Simulation summary

crystal  symmetry  case  functional  remark  result
AlCo$_{2}$Ni  P4/mmm  -3% strain along [110], no Poisson relaxation  HSE03  -  lowest Γ-point phonon frequency excluding acoustic modes (imaginary reported as negative) 175.6 cm-1
Zr2Te  P-3m1  -  LDA  -  lowest Γ-point phonon frequency excluding acoustic modes (imaginary reported as negative) 140.1 cm-1
AsIn$_{3}$P$_{2}$  P6$_{3}$mc  -  PET-MAD-S 1.6+D3(BJ) (machine-learned potential)  -  lowest Γ-point phonon frequency excluding acoustic modes (imaginary reported as negative) 29.56 cm-1; average κ$_{L}$ at 300 K 32.86 W/(m K); κ$_{ph}$(300 K) perpendicular to the c axis 34.01 W/(m K); c-axis lattice thermal conductivity at 300 K 30.56 W/(m K); isotopically pure lattice thermal conductivity κ$_{pure}$ at 300 K, averaged over x, y and z 32.97 W/(m K)
ordered Mg$_{0.25}$Hg$_{0.75}$S$_{0.5}$Te$_{0.5}$  Pm  -  PBEsol  -  lowest Γ-point phonon frequency excluding acoustic modes (imaginary reported as negative) 15.05 cm-1
Sc3NiCu2  Cmmm  at 8 GPa  r2SCAN  -  lowest Γ-point phonon frequency excluding acoustic modes (imaginary reported as negative) 45.94 cm-1
BiI$_{3}$Zn$_{3}$  Pm  at the lattice parameters of Zn$_{3}$SbI$_{3}$  r2SCAN  -  lowest Γ-point phonon frequency excluding acoustic modes (imaginary reported as negative) 23.46 cm-1
GePb$_{2}$Te$_{3}$  P$\bar{3}$m1  under 6 GPa  CAM-B3LYP  -  lowest Γ-point phonon frequency excluding acoustic modes (imaginary reported as negative) -76.93 cm-1
Al$_{4}$Mn$_{5}$Ta  P4/mmm  -  r2SCAN  doubtful  lowest Γ-point phonon frequency excluding acoustic modes (imaginary reported as negative) 77.05 cm-1
CdGa$_{2}$Sc$_{2}$  P4/mbm  -  SevenNet-l3i5 (machine-learned potential)  -  lowest Γ-point phonon frequency excluding acoustic modes (imaginary reported as negative) 58.90 cm-1
NbTiMn4  F-43m  on the lattice of HfTiMn4  PET-OMat-S (machine-learned potential)  -  lowest Γ-point phonon frequency excluding acoustic modes (imaginary reported as negative) 131.9 cm-1
ordered MoSSe$_{0.5}$Te$_{0.5}$  Cm  +1% isotropic strain within the (100) plane  r2SCAN+D3(BJ)  -  lowest Γ-point phonon frequency excluding acoustic modes (imaginary reported as negative) 107.9 cm-1
Al$_{3}$Ga$_{2}$InSb$_{6}$  P3m1  -  r2SCAN  -  lowest Γ-point phonon frequency excluding acoustic modes (imaginary reported as negative) 28.42 cm-1; average κ$_{L}$ at 300 K 18.99 W/(m K); κ$_{ph}$(300 K) perpendicular to the c axis 22.51 W/(m K); isotopically pure lattice thermal conductivity κ$_{pure}$ at 300 K, averaged over x, y and z 19.28 W/(m K)
BiTiZn  I4/mmm  +1.8% shear, axes [110] and [001]  PET-OMat-S (machine-learned potential)  -  lowest Γ-point phonon frequency excluding acoustic modes (imaginary reported as negative) 54.39 cm-1
ordered PbSe$_{0.5}$Te$_{0.5}$  P4/nmm  +1.6% isotropic strain within the (001) plane  SOGGA  -  lowest Γ-point phonon frequency excluding acoustic modes (imaginary reported as negative) -35.52 cm-1
WMoSi2C4  P3m1  -  PBEsol  -  lowest Γ-point phonon frequency excluding acoustic modes (imaginary reported as negative) 71.93 cm-1
CoMg$_{3}$Ni$_{2}$Pt$_{6}$  C2/m  -  PBEsol  -  lowest Γ-point phonon frequency excluding acoustic modes (imaginary reported as negative) 68.34 cm-1
Ag$_{5}$FH$_{4}$  R$\bar{3}$m  -  PBEsol  -  lowest Γ-point phonon frequency excluding acoustic modes (imaginary reported as negative) -400.0 cm-1
BaLaTi2C5  P4/mmm  -  SevenNet-l3i5 (machine-learned potential)  -  lowest Γ-point phonon frequency excluding acoustic modes (imaginary reported as negative) 72.56 cm-1
Al$_{2}$As$_{3}$Ga  Pmn2$_{1}$  -  PBEsol  -  lowest Γ-point phonon frequency excluding acoustic modes (imaginary reported as negative) 59.01 cm-1
Mg$_{4}$NiRh  Cmmm  -3% isotropic strain within the (010) plane  PET-OMat-S (machine-learned potential)  -  lowest Γ-point phonon frequency excluding acoustic modes (imaginary reported as negative) 125.8 cm-1
CrB-type CaSi  -  -  BEEF-vdW  -  lowest Γ-point phonon frequency excluding acoustic modes (imaginary reported as negative) 142.2 cm-1
C$_{2}$SiZr$_{3}$  P6$_{3}$/mmc  -  PET-MAD-S 1.6 (machine-learned potential)  -  lowest Γ-point phonon frequency excluding acoustic modes (imaginary reported as negative) 61.56 cm-1
Nb$_{2}$Ta  C2/m  +1.5% uniaxial strain parallel to [100]  PBEsol  doubtful: it relaxed to a cell whose proportions differ from the given one's by over 8%  lowest Γ-point phonon frequency excluding acoustic modes (imaginary reported as negative) 151.1 cm-1
MgCoGa  P4/nmm  -  r2SCAN  -  lowest Γ-point phonon frequency excluding acoustic modes (imaginary reported as negative) 136.2 cm-1
InSTi$_{2}$  R3m  -  r2SCAN  -  lowest Γ-point phonon frequency excluding acoustic modes (imaginary reported as negative) 88.51 cm-1
CaNi$_{4}$O$_{8}$  R$\bar{3}$m  +1.5% biaxial strain in (0001), no Poisson relaxation  r2SCAN  -  lowest Γ-point phonon frequency excluding acoustic modes (imaginary reported as negative) 142.5 cm-1
ordered In$_{0.5}$Ga$_{0.5}$Sb$_{0.75}$As$_{0.25}$  P3m1  +3% isotropic strain within the (0001) plane  PET-MAD-S 1.6 (machine-learned potential)  -  lowest Γ-point phonon frequency excluding acoustic modes (imaginary reported as negative) 32.77 cm-1
Al$_{3}$Ti$_{2}$Zn  R$\bar{3}$m  -  HISS  -  lowest Γ-point phonon frequency excluding acoustic modes (imaginary reported as negative) 101.8 cm-1
Se$_{2}$Sn  R$\bar{3}$m  -  rVV10  -  lowest Γ-point phonon frequency excluding acoustic modes (imaginary reported as negative) 93.96 cm-1
Ba2As2O7  Imma  -  r2SCAN  -  lowest Γ-point phonon frequency excluding acoustic modes (imaginary reported as negative) -169.6 cm-1
AgBiNa$_{2}$  Cmcm  -  PBEsol  -  lowest Γ-point phonon frequency excluding acoustic modes (imaginary reported as negative) 42.97 cm-1
Heusler TaRu2Al  Fm-3m  -  HSE06  -  lowest Γ-point phonon frequency excluding acoustic modes (imaginary reported as negative) 183.3 cm-1